[r2SCAN] CuCr5Se8 [F-43m]: first-neighbor distance r(Cu–Se) = 2.41 angstrom, first-neighbor distance r(Cr–Se) = 2.44 angstrom
[r2SCAN] cadmium chlorapatite (Cd5(PO4)3Cl): energy above the convex hull = 0.0 meV per atom, atomisation energy per atom = 4.43 eV/atom, density = 5.48 g cm⁻³
[HSE06] orthorhombic CaTa2O6 (remark: without LO-TO splitting): highest phonon wavenumber at q = 0 (without LO–TO splitting) = 922 cm⁻¹
[r2SCAN+U] PdCrF6 [P-1]: C45 = -5.5 GPa, C46 = 8.5 GPa, C56 = 22.4 GPa
[r2SCAN+rVV10] Mg3In2S6 [R3]: compression modulus = 39 GPa
[r2SCAN] ordered Sr0.25Ca0.75Te0.5S0.5 [Cmmm, no. 65]: volume = 29.2 Å³ per atom
[r2SCAN+rVV10] (ClF2)(AsF6) [C2/c, no. 15]: energy above the convex hull = 0.0 meV per atom, atomisation energy per atom = 2.84 eV/atom, density = 3.15 g cm⁻³; vs measured: (ClF2)(AsF6) (monoclinic): density 2.874 g/cm³ (single crystal, X-ray density, single-crystal X-ray diffraction)
[r2SCAN+SOC] ordered Ta2.5Nb1.5CN [P3m1, no. 156], neutral vacancy on the Ta sublattice (VTa) (site 3 of 5), 48-atom supercell, referenced to the pure elements: defect formation enthalpy ΔHf = 2.76 eV
[HSE06] Ba3Y [P4/mmm, no. 123] (remark: doubtful: it includes the strain energy of another functional's geometry): formation energy per atom = 0.17 eV/atom
[r2SCAN] HfTaFe4 [F-43m, no. 216]: N(EF) with SOC = 0.60 per eV per atom, E_coh with spin-orbit coupling = 5.49 eV/atom
[r2SCAN+rVV10] Se0.36Te0.34Ge0.3 glass (remark: a learned potential made the glass): density = 4.770 g cm⁻³, Young's modulus of elasticity = 17.856 GPa, ⟨CN⟩ = 2.617, average bond length = 2.511 angstrom, formation energy per atom (E_form) = -0.074 eV/atom
[r2SCAN] Nb4Zn5 [I4/mmm, no. 139]: formation energy per atom = -0.10 eV/atom
[HSE06] alpha-SnSe [Pnma] (remark: of the electrons alone, at long wavelengths): refractive index = 3.67, double refraction = 0.225; vs measured: refractive index 3.8 (at 589 nm)
[r2SCAN+rVV10] K3Tb2BiTe6 [C2/m, no. 12] (remark: 4f levels left out): energy above the convex hull = 4 meV per atom, density = 5.49 g cm⁻³, formation energy with SOC = -1.318 eV/atom
[r2SCAN with HSE06 band edges] rock-salt MgSe [Fm-3m], Mg vacancy: number of unpaired electrons in the +2 charge state = 0.00, number of unpaired electrons in the -1 charge state = 1, number of unpaired electrons in the -2 charge state = 0.00
[r2SCAN+D4] AsSe2 [C2/m, no. 12]: formation energy per atom = -0.07 eV/atom
[PBEsol] Co4AlGe3 [R3, no. 146], (10-11) slab: surface energy σ = 1.79 J/m²
[r2SCAN] RhAu2Zn6 [C2/m, no. 12]: formation energy per atom = -0.28 eV/atom
[r2SCAN] Nb4AgSnC2 [P-6m2, no. 187]: formation energy per atom = -0.36 eV/atom
[r2SCAN] Sc3Rh4Cu [R-3m, no. 166]: signed spin polarisation of the current (majority +, minority −) = 0.00 %, lowest plasma frequency ωp along any direction = 3.88 eV, max. eigenvalue of the ωp tensor = 4.14 eV, electron mean free path–resistivity product λρ_0 = 15.9 10⁻¹⁶ Ω m², ρλ along the best axis = 15.8 10⁻¹⁶ Ω m², ρ0λ along the worst transport axis = 16.1 10⁻¹⁶ Ω m²
[HSE06] ordered Si0.5Ge0.125Sn0.375 [Cm, no. 8] (remark: doubtful): computed lowest direct band-gap energy E_dir = 0.323 eV
[r2SCAN+rVV10] F-43m NiMnSb(110) on Pnma GdScO3(001) (remark: this method failed a lab check: work of separation): work of separation = 1.69 J/m²
[r2SCAN with HSE06 band edges] CaSnO3 [Pnma, no. 62], N incorporated on the O sublattice (NO), 8d site (0.2, 0.55, 0.7): E_ZPL (hole capture, initial charge -1) = 2.62 eV, reorganization energy for hole capture by the q = -1 defect = 1.01 eV, mean energy of the phonons coupled to hole capture by a centre of charge -1 = 51 meV, HR factor S, lower limit (h⁺ capture, charge state -1) = 19.7, classical barrier height Eb for nonradiative h⁺ capture at q = -1 = 0.64 eV, emission peak energy for radiative hole capture in charge state -1 = 1.61 eV
[r2SCAN] Mn2WGe [Pmmm, no. 47]: formation energy per atom = 0.06 eV/atom
[r2SCAN+U] Y2Mn2O5 [P-3m1, no. 164]: formation energy per atom = -3.00 eV/atom
[r2SCAN] chalcopyrite MgSiAs2 [I-42d, no. 122], (110) slab, terminated by As over MgSi: surface energy σ = 0.74 J/m²
[r2SCAN+U+rVV10] Cr3SeI7 [P3m1, no. 156]: Cr local moment = 3.11 μ_B, Se local moment = -0.26 μ_B
[r2SCAN+U shifted to the HSE06 gap] NiWO(PO4)2 [Pnma]: zero-frequency electronic refractive index = 1.85, optical dielectric constant = 3.41, 589 nm refractive index = 1.90, Δn (long-wavelength limit) = 0.120, optical birefringence at 589 nm = 0.157, Abbe number = 18
[HSE06 + spin-orbit coupling] LiBF4 [P3121], holes (remark: The holes are so heavy that they may hop rather than move in bands, which the calculation assumes): Seebeck coefficient S at T = 300 K and doping concentration 1e+18 cm⁻³ = 878 μV K⁻¹, Seebeck coefficient S at T = 300 K and doping concentration 1e+19 cm⁻³ = 680 μV K⁻¹, Seebeck coefficient S at T = 300 K and doping concentration 1e+20 cm⁻³ = 482 μV K⁻¹, Seebeck coefficient S at T = 300 K and doping concentration 1e+21 cm⁻³ = 284 μV K⁻¹
[r2SCAN] NbO2 [P2_1/c, no. 14], (010) slab: surface energy σ = 1.18 J/m²
[r2SCAN+rVV10] Rb4KCuSb2 [R-3m]: per-atom electron population of the occupied Sb(5s) states = 1.7, band center ε_5s − E_VBM of occupied Sb states = -7.91 eV, per-atom electron population of the occupied Sb(5p) states = 4.7, band center ε_5p − E_VBM of occupied Sb states = -0.90 eV
[r2SCAN] Lu3ScO6 [C2/m]: formation energy per atom = -3.65 eV/atom